First-principles data

We ran r2SCAN meta-GGA on Mo₆RbSe₇ (R-3, rhombohedral) and found that its energy above hull is 9 meV/atom, its cohesive energy is 4.47 eV/atom, its states at Fermi level is 0.35 per eV per atom, its unenhanced Sommerfeld coefficient is 11.3 mJ/(mol K²) and its density is 5.99 g/cm³.
When ZrTi2W (P4/mmm) is calculated with r2SCAN meta-GGA, the energy above hull is 128 meV/atom, the cohesive energy is 5.68 eV/atom, the states at Fermi level is 1.58 per eV per atom, the unenhanced Sommerfeld coefficient is 14.92 mJ/(mol K²), the density is 8.50 g/cm³ and the formation energy with spin-orbit coupling is 0.085 eV/atom.
When CaLaMg2In2 (P-3m1) is calculated with r2SCAN meta-GGA, the energy above hull is 8 meV/atom, the cohesive energy is 2.84 eV/atom, the states at Fermi level is 0.46 per eV per atom, the unenhanced Sommerfeld coefficient is 6.54 mJ/(mol K²) and the density is 4.54 g/cm³.
We ran r2SCAN+rVV10 on ordered Y₂Sn₀.₇₅Ge₀.₂₅Te (R-3m, rhombohedral) and found that its energy above hull is 16 meV/atom, its cohesive energy is 5.02 eV/atom, its states at Fermi level is 0.14 per eV per atom, its unenhanced Sommerfeld coefficient is 1.28 mJ/(mol K²), its density is 5.86 g/cm³ and its formation energy with spin-orbit coupling is -1.314 eV/atom.